| formula | space group | method | remark | result |
|---|---|---|---|---|
| InMo3Se3 | P6_3/m, hexagonal | LDA | - | unit-cell volume 288.7 Å³; number of formula units Z 2 |
| TaZr2Se5Te | Cm, monoclinic | rVV10 | - | cell volume (Z = 2) 465.4 Å³ |
| ZrAg2F8 | I422, tetragonal | r²SCAN | - | unit cell volume 318.1 Å³; number of formula units Z 2 |
| Al4AsSb3 | Cmmm, orthorhombic | r²SCAN | - | cell volume 334.5 Å³; number of formula units Z 2 |
| Ta2SrO6 | P-31m, trigonal | PBEsol | - | volume of the unit cell (9 atoms) 129.0 Å³ |
| CuLi2P | P6_3/mmc, hexagonal | rev-vdW-DF2 | - | unit-cell volume (Z = 2) 107.4 Å³ |
| RhKBr6 | R-3, rhombohedral | BEEF-vdW | - | cell volume V (hexagonal axes, Z = 3) 739.6 Å³ |
| O | C2/m, monoclinic | r2SCAN+D3(BJ) | doubtful | conventional cell volume 186.3 Å³; number of atoms in the cell 16 |
| Al5Zn3 | R-3m, rhombohedral | r²SCAN | - | unit cell volume (hexagonal axes) 371.6 Å³; number of atoms in the cell 24; volume per atom 15.48 Å³ |
| Cu6KO8 | I4/mmm, tetragonal | r²SCAN | - | unit-cell volume 446.1 Å³; number of formula units Z 2; volume per atom 14.87 Å³ |
| Be4SiN4 | Pmm2, orthorhombic | r²SCAN | - | cell volume 66.60 Å³; number of formula units Z 1 |
| Co32Fe16Si15 | Im-3m, cubic | r²SCAN | - | unit-cell volume 1390 Å³; number of formula units Z 2; volume per atom 11.03 Å³ |
| Cd2SnSSe2 | P3m1, trigonal | PET-MAD-S 1.6 (machine-learned potential) | - | unit cell volume (Z = 1) 140.4 Å³; volume per atom 23.41 Å³ |
| hcp Ni | - | rev-vdW-DF2 | - | volume of the conventional unit cell 21.34 Å³; number of atoms in the cell 2; volume per atom 10.67 Å³ |
| AlInP2 | P-4m2, tetragonal | r2SCAN+rVV10 | - | volume of the unit cell 365.0 Å³; number of atoms in the cell 16 |
| AlN | P-6m2, hexagonal | vdW-DF-C09 | - | volume of the conventional unit cell (4 atoms) 45.34 Å³; volume per atom 11.33 Å³ |
| CaRu2Si2 | I4/mmm | r²SCAN | - | cell volume V (Z = 2) 168.6 Å³; volume per atom 16.86 Å³ |
| AlSc2Na3Sb3H3 | R3, rhombohedral | MS1 | - | cell volume V (hexagonal axes) 819.2 Å³; number of formula units Z 3 |
| Ir2RhNi2 | C2/m, monoclinic | r²SCAN | - | cell volume V (10 atoms) 127.1 Å³; volume per atom 12.71 Å³ |
| Au5Sn | R32 | r2SCAN+D3(BJ)-ATM+SOC | - | cell volume V (hexagonal axes, 18 atoms) 324.6 Å³; volume per atom 18.03 Å³ |
| Zn5Ba | P6/mmm, hexagonal | r²SCAN | - | unit cell volume 118.0 Å³; number of atoms in the cell 6 |
| Au2HgSn | P-6m2 | MACE-MPA-0 (machine-learned potential) | - | unit-cell volume 287.2 Å³; number of formula units Z 3 |
| Zr3Te2Se | R32, rhombohedral | r²SCAN | - | unit cell volume (hexagonal axes) 412.8 Å³; number of atoms in the cell 18 |
| CoRu5Nb2Ta2 | Cm, monoclinic | PET-OMat-S (machine-learned potential) | - | cell volume 306.5 Å³; number of atoms in the cell 20 |